* RbNaCoBr4 [P21/m]: HSE06 calculated electronic band gap 4.2 eV
* I2O8U [P2_1/c], (010) surface plane, top layer O, then I, from the bulk band edges: HSE06 surface electron affinity 4.6 eV
* GeI4Pb [C2/m], free-standing 2D crystal, 4-layer stack: LDA valence band maximum below the vacuum level 6.3 eV
* HfZrMo2Si2 [Pmn21]: r2SCAN N(E) within ~0.4 eV of EF 0.424 states/eV per atom, shear modulus (VRH average) 109.5 GPa, isotropic Young's modulus in the Voigt–Reuss–Hill (VRH) scheme 276.1 GPa, Poisson's ratio (Voigt–Reuss–Hill average) 0.260, isotropic aggregate VP 6.268 km s⁻¹, speed of sound (shear waves, polycrystal) 3.567 km s⁻¹
* zinc indium oxide (ZnIn2O4) [Pnma]: r²SCAN shifted to the HSE06 gap refractive index extrapolated to infinite wavelength 1.99, high-frequency dielectric constant 3.95, refractive index at 589 nm 2.06, double refraction at long wavelengths 0.020, Δn at 589 nm 0.034, direct absorption onset at α = 1 μm⁻¹ 3.01 eV
* Sb2Se2Te [C2/m]: rev-vdW-DF2 magnetic moment 0.0 μ_B/atom
* P63mc AlN(10-10) on P42/mnm IrO2(110): r²SCAN+rVV10 (remark: an idealized interface; this method failed its lab check) clamped-ion inverse interface capacitance 1.4 m²/F, frozen-ion interfacial contribution to the equivalent oxide thickness 0.5 Å
* sodium silver platinum bromide (NaAg2PtBr8) [P2/m]: r²SCAN+rVV10 ρλ product along the least favorable axis 396 ×10⁻¹⁶ Ω m²
* SrLa4Y3Te8 [R-3m]: r²SCAN+rVV10 ε″ (interband, 3 eV) 1.8, ε″ (interband, 5 eV) 9.7
* yttrium rhodium oxide (YRhO3) [Pnma]: HSE06 calculated lowest direct bandgap 2.63 eV
* Ba2CuF14Fe2Zn [C2/c]: HSE06 calculated lowest direct bandgap 5.07 eV
* cesium uranium iridium oxide (CsUIrO6) [Imma]: HSE06 max abs(m) in Ir atomic spheres 0.67 μB
* ClO3ScSr2 [P4/nmm], uniaxial [110] strain of +3%: PBEsol ⟨ε∞⟩ 3.902, static refractive index n(0) averaged over directions 1.975
* Pb5S5SeSn [P3m1], +3.6% biaxial strain parallel to (0001), zero out-of-plane strain: PET-MAD-S 1.6 (machine-learned potential) lowest optical phonon frequency at Γ (imaginary shown as negative) -60.89 cm^-1
* Ca2Ag3Ga4Sn intermetallic [P-4m2]: r2SCAN closest Ag–Ga contact distance 2.52 Å, closest Ga–Sn contact distance 2.74 Å, closest Ca–Ag contact distance 3.27 Å
* cesium yttrium scandium selenide (Cs2YScSe4) [P-3m1]: r²SCAN+rVV10 Cs 5p electron count per atom (filled states) 6.0, VBM-referenced center of mass of the occupied Cs 5p partial DOS -8.44 eV, Y 4d electron count per atom (filled states) 1.8, Sc 3d electron count per atom (filled states) 1.5, Se 4p electron count per atom (filled states) 4.9, VBM-referenced center of mass of the occupied Se 4p partial DOS -1.61 eV
* BiSc4SeTe2 [P2/m]: r2SCAN V/N 25 Å³/atom
* Ba3CrO6 [Cmc21]: r²SCAN + SOC (remark: The undoped crystal's own electrons and holes change the coefficient by 10 μV/K or more up to 10¹⁸ per cm³ at 600 K and up to 10¹⁹ at 900 K, and the second set's often at heavier doping and lower temperature too. Those values hang on the gap, and on giving electrons and holes the same relaxation time. r2SCAN usually makes a gap too narrow. HSE06 gives these bands a gap of 1.86 eV) undoped a-axis Seebeck coefficient at 600 K -878 μV/K, undoped a-axis Seebeck coefficient at 900 K -513 μV/K, Sb (undoped, 600 K) -880 μV/K, Sb (undoped, 900 K) -577 μV/K, Seebeck coefficient along c at zero doping and T = 600 K 810 μV/K, Seebeck coefficient along c at zero doping and T = 900 K 553 μV/K
* RbMgCrCl6 [P312]: r²SCAN+U+rVV10 electron mass m* in the basal (ab) plane 14 m₀, electron effective mass along the c axis 14 m₀
* scandium titanium selenide (ScTi4Se8) [C2]: HSE06 calculated electronic band gap 0.8 eV
* C22H27CoO6Ti [P1]: r²SCAN + SOC valence-band spin splitting 0.00 meV, spin splitting of the conduction band 0.00 meV
* perovskite HfS3Sr: r2SCAN ΔE(VB1–VB2) 0.03 eV
* AsMgPSn [I2_12_12_1], Mg vacancy, at the chemical potential limit most favorable to the defect: r²SCAN+rVV10 with HSE06 band edges energy of defect formation with the Fermi level at the gap centre 2.39 eV
* CuCrO2 [R-3m]: HSE06 calculated electronic band gap 3.3 eV; vs experiment: band gap 3.2 eV